We ran r2SCAN on CuF6Pd2 (Pbca) and found that its largest atomic moment is 1.37 μB, its magnetisation is 0.00 T and its lead of parallel spins over the best other order is -66 meV per magnetic atom.
When a Rh2Si/GaSb(110) Schottky junction is calculated with r2SCAN with HSE06 band edges (remark: this method failed a lab check: a barrier's change between two contacts on one III–V crystal; this method failed a lab check: a barrier's change between two nitrides or other such compounds on Si or Ge), the electron barrier is 0.26 eV and the hole barrier is 0.27 eV.
We ran r2SCAN on Cl4Cs2I2Pd (I4/mmm) and found that its band gap's slope at 300 K (by thermal expansion) is 0.33 meV/K, its band gap's zero point shift (by thermal expansion) is 18 meV and its band gap's shift at 300 K (by thermal expansion) is 112 meV.
When Cu2HgS4Si (I-42m) is calculated with r2SCAN, the elastic constant (C11) is 109 GPa, the elastic constant (C12) is 71.3 GPa, the elastic constant (C13) is 67.2 GPa, the elastic constant (C33) is 101 GPa, the elastic constant (C44) is 39.4 GPa and the elastic constant (C66) is 46.4 GPa.
When electrons in Ca3P3N7 (P2/c) is calculated with r2SCAN+SOC, the Seebeck coefficient at 300 K (doping 1e+18 per cm³) is -548 μV/K, the Seebeck coefficient at 300 K (doping 1e+19 per cm³) is -352 μV/K, the Seebeck coefficient at 300 K (doping 1e+20 per cm³) is -176 μV/K and the Seebeck coefficient at 300 K (doping 1e+21 per cm³) is -87 μV/K.
We ran r2SCAN on Ca3LaPd8 (R3m) and found that its interband ε2 (0.5 eV) is 38, its interband ε2 (0.75 eV) is 43, its interband ε2 (1 eV) is 33, its interband ε2 (1.25 eV) is 28, its interband ε2 (1.5 eV) is 30 and its interband ε2 (2 eV) is 18.
We ran r2SCAN on ordered RhGe0.75Si0.25 (Pm) and found that its states at the Fermi level is 0.46 per eV per atom.
When FeIrNbNi (Pmmm) is calculated with PBEsol+SOC, the net magnetic moment is 0.4 μB per atom.
We ran r2SCAN+SOC on Au3CsRb2 (P4/mmm) and found that its valence spin splitting is 0.00 meV, its valence spin splitting coefficient α is 0.00 eV Å, its conduction spin splitting is 0.00 meV and its conduction spin splitting coefficient α is 0.00 eV Å.
We ran HSE06+SOC on holes in La5AgS8 (I-4) and found that its highest power factor over relaxation time (300 K) is 12 ×10¹⁰ W/(m K² s), its highest power factor over relaxation time (600 K) is 21 ×10¹⁰ W/(m K² s) and its highest power factor over relaxation time (900 K) is 23 ×10¹⁰ W/(m K² s).
When In4LaRu (Pmma) is calculated with r2SCAN, the absorption of a small sphere in water (400 to 700 nm) is 13 μm²/μm³ and the absorption of a small sphere in water (700 to 1350 nm) is 3.8 μm²/μm³.
We ran r2SCAN+rVV10 on (TeO2)0.65(Li2O)0.15(ZnO)0.2 glass (remark: a learned potential made the glass) and found that its harmonic heat capacity (500 K) is 0.506 J/(g K) and its harmonic heat capacity (600 K) is 0.521 J/(g K).
We ran r2SCAN+rVV10 with HSE06 band edges on I-42m Cu2ZnSiTe4(110) on top of Fm-3m Cs2PtCl6(110) and found that its valence offset (film less substrate) is 2.47 eV and its conduction offset (film less substrate) is 0.19 eV.
We ran r2SCAN on a sulfur–fluorine defect pair (S_N–F_i) in gallium nitride (remark: the host may rearrange around S_N–F_i(+2); F_i can rearrange into a lower defect) and found that its binding energy (positive if they attract) (S_N(+1) + F_i(+1) → S_N–F_i(+2)) is 0.08 eV.
When TlAlPAs (R3m) is calculated with PBEsol (remark: without LO-TO splitting), the highest zone-center phonon frequency is 423 cm⁻¹.
We ran r2SCAN on the 121Sb Mössbauer spectrum of Pd4Sb (I4/m) and found that its isomer shift against InSb (Sb) is 1.79 mm/s, its quadrupole coupling (Sb) is -2.74 mm/s, its field gradient Vzz (Sb) is 6.25 ×10²¹ V/m² and its field gradient's asymmetry (Sb) is 0.00.
We ran LDA on a sheet of ScTl5S4 (C2/m) (2 layers) (remark: doubtful: the cells may differ in a second way, such as a distortion that only some of them made, so their differences needn't come from the stated change) and found that its hole mass (harmonic mean over directions) is 0.326 m_e.
We ran r2SCAN+rVV10 on CF2Sc2 (R-3m) (600 K) and found that its cubic forces at classical thermal displacements percent of harmonic is 21, its four phonon percent of heat carrying phonons scattering is 10 and its tunnelling percent of conductivity is 4.
We ran r2SCAN+U+rVV10 on titanium trichloride (C2/c) (300 K) and found that its frequency below which heat is carried in 100 nm grains (50%) is 57 cm-1 and its frequency below which heat is carried in 100 nm grains (90%) is 143 cm-1.
When selenium at the arsenic position (Se_As) in As4Mg5Rb2 (Cmcm) (crystallographic site 8f, atomic coordinates (0, 0.27, 0.1)) is calculated with HSE06, the transition level above valence band (+1/0) is 2.09 eV and the transition level below conduction band (+1/0) is 0.02 eV.
We ran HSE06 on Au2AgAl (Immm) (remark: without LO-TO splitting) and found that its highest zone-center phonon frequency is 237 cm⁻¹.
When the (321) surface of Cu3V4O12 (Im-3) is calculated with r2SCAN, the surface energy is 0.7 J/m².
We ran r2SCAN on AsPRu (Pmn2_1) (remark: signs depend on the cell's orientation) and found that its Pockels coefficient (r33) is 2.30 pm/V, its Pockels coefficient (r13) is 1.92 pm/V, its Pockels coefficient (r23) is 0.94 pm/V, its Pockels coefficient (r51) is 0.77 pm/V and its Pockels coefficient (r42) is 0.27 pm/V.
When Al4O9V2 (P-3c1) is calculated with r2SCAN+U and HSE06, the strongest infrared line is 534 cm-1, the strongest infrared line's intensity is 3844 km/mol, the total infrared intensity is 14412 km/mol and the highest polar longitudinal frequency is 847 cm-1.
When 119Sn Mössbauer spectroscopy of CoSc2Sn2 (Ibam) is calculated with r2SCAN, the isomer shift against CaSnO3 or SnO2 (Sn) is 1.82 mm/s, the quadrupole splitting (Sn) is 1.09 mm/s, the field gradient Vzz (Sn) is -12.5 ×10²¹ V/m² and the field gradient's asymmetry (Sn) is 0.58.
We ran HSE06 on neutral interstitial lanthanum (La_i) in La2PdSi3 (P6/mmm) (supercell of 24 atoms) and found that its density of states within about 0.4 eV of the Fermi level is 0.323 states/eV per atom.
When AlAu6SiSr2 (R-3m) is calculated with r2SCAN, the mean Bader charge (Sr) is 1.50 e, the mean Bader charge (Au) is -1.02 e, the mean Bader charge (Al) is 1.98 e and the mean Bader charge (Si) is 1.15 e.
When gamma-cesium lead iodide ((001) biaxial strain, ε = -0.5%) is calculated with DD-RSH-CAM, the theoretical band gap is 3.8 eV.
When vanadium at the titanium position in O5S2Sm2Ti2 (I4/mmm) is calculated with HSE06 (remark: 4f levels left out), the transition level above valence band (+1/0) is 0.05 eV, the transition level below conduction band (+1/0) is 1.92 eV, the transition level above valence band (0/-1) is 0.93 eV and the transition level below conduction band (0/-1) is 1.04 eV.
When CoO6RuSr3 (C2/c) is calculated with r2SCAN+U shifted to the HSE06 gap, the theoretical onset above band gap is 0.11 eV, the onset of direct absorption at 10 per μm is 3.84 eV, the direct absorption at 589 nm is 0.00 per μm and the efficiency of an ideal solar cell 0.5 μm thick by direct absorption is 15.2 %.
We ran r2SCAN on Cr2PdPt9 (P4/mmm) and found that its sizes of spin moments (with spin-orbit coupling, Cr) is 3.14 μB and its sizes of spin moments (with spin-orbit coupling, Pd) is 0.20 μB.
We ran r2SCAN+rVV10 on SrAgTeF (P4/nmm) and found that its volume is 22 Å³ per atom.